Simulation summary

- SrLaAuIn (No. 216), neutral La-on-In antisite, 32-atom cell: r2SCAN+SOC average DOS within approximately ±0.4 eV of the Fermi level 0.660 states/eV per atom